DFT results

[r2SCAN+rVV10] melt-quenched amorphous 64In2O3–36Ga2O3 (mol%) (remark: a learned potential made the glass): electronic contribution to the dielectric constant = 4.23, static permittivity ε_s = 16.0